Calculated properties

When Ag2CdCl4 (space group #12) is calculated with DFT (PBEsol), the average Ag-site bond length (7 nearest neighbors) is 2.980 Å.